First-principles data

r2SCAN+rVV10 run on cubic Cs2NiSnCl6 in No. 225 finished: total magnetic moment = 0.00 μB/formula unit
DFT (r2SCAN) run on orthorhombic MoCr2Sn6 in No. 21 (remark: not the ground state; doubtful) finished: magnetic moment = 6.34 μB/formula unit
hybrid DFT (HSE06) run on tetragonal FePt2Ga in No. 123 (remark: other calculations of this phase find no net moment) finished: magnetic moment per formula unit = 3.77 μB
DFT-PBE run on full-Heusler Co2FeSi finished: net magnetic moment = 5.40 μB per formula unit
hybrid DFT (HSE06) run on trigonal HfZrCrN3 in No. 156 finished: net moment per formula unit = 0.00 μB
r2SCAN+D4 run on half-Heusler LuPtBi finished: magnetic moment = 0.00 μB/formula unit
DFT (r2SCAN) run on orthorhombic AgPuO3 in No. 62 finished: total magnetic moment per formula unit = 3.0 μB
DFT (r2SCAN) run on GdPd in Pm-3m finished: total magnetic moment = 0.00 μB/formula unit
DFT (r2SCAN) run on orthorhombic Cs4GaAlSb4 in No. 62 finished: magnetic moment = 0.00 μB per formula unit
DFT (r2SCAN) run on hexagonal Na2ZnVO4 in No. 187 finished: magnetic moment = 0.21 μB/formula unit
r2SCAN+U run on MnHAsO3 in P-1 finished: net moment per formula unit = 0.00 μB
r2SCAN+rVV10 run on orthorhombic Th2As2S in No. 62 finished: M_tot per f.u. = 0.00 μB
DFT-PBE run on monoclinic Fe2MnNi in No. 10 (remark: not the ground state) finished: magnetic moment = 4.54 μB/formula unit
DFT (r2SCAN) run on orthorhombic LuO(OH) (lutetium oxyhydroxide) in No. 38 finished: net moment per formula unit = 0.00 μB
DFT (r2SCAN) run on monoclinic AgMg2InSe4 in No. 8 finished: total magnetic moment = 0.00 μB per formula unit
vdW-DF2 run on orthorhombic MnBi2 in No. 58 (remark: not the ground state; doubtful: it relaxed to a cell whose proportions differ from the given one's by over 8%) finished: magnetic moment = 3.31 μB/formula unit
r2SCAN+U run on Mg4W3O14 in P-1 (remark: the magnetic order is undecided) finished: net magnetic moment = 1.00 μB/formula unit
DFT (r2SCAN) run on monoclinic Sr3TeO6 (strontium orthotellurate) in No. 14 finished: total spin moment per formula unit = 0.00 μB
TASK run on rhombohedral NaCeSe2 in No. 166 finished: magnetic moment = 1.00 μB/formula unit
SCAN run on monoclinic Cr2Mo2FeCoB4 in No. 10 (remark: another spin order may be lower) finished: total spin moment per formula unit = 6.79 μB
r2SCAN+rVV10 run on monoclinic CoRhO2(OH)2 in No. 12 finished: total spin moment per formula unit = 0.00 μB
DFT (r2SCAN) run on CuSeO4 in Pnma finished: total magnetic moment = 0.00 μB/formula unit
r2SCAN+U+rVV10 run on Na7Fe2O2Cl9 in Immm finished: total spin moment = 0.00 μB/formula unit
rMS-RPBEl run on orthorhombic FeAs3O7 in No. 20 (remark: not the ground state) finished: total spin moment per formula unit = 1.16 μB
DFT (r2SCAN) run on cubic Mg2O in No. 225 finished: total moment μ_tot = 0.00 μB per formula unit
r2SCAN+rVV10 run on tetragonal Mg2ZrSn in No. 123 (remark: the magnetic order is undecided) finished: net moment = 0.00 μB/formula unit
DFT (r2SCAN) run on tetragonal LaCoNiAs2 in No. 129 finished: magnetic moment = 0.00 μB per formula unit
r2SCAN+U run on LaCrO3 in R-3c finished: magnetic moment per formula unit = 0.00 μB
DFT (r2SCAN) run on orthorhombic BaGe (barium monogermanide) in No. 63 finished: net moment per formula unit = 0.00 μB
RPBE run on tetragonal TiAu2 in No. 139 (remark: in its own antiferromagnetic order) finished: total magnetic moment per formula unit = 0.00 μB
hybrid DFT (HSE06) run on tetragonal PbO (lead monoxide) in No. 129 finished: total magnetic moment = 0.00 μB/formula unit
DFT-PBEsol run on hexagonal Mg4ZnNi3O8 in No. 187 (remark: another spin order may be lower) finished: magnetic moment = 2.23 μB/formula unit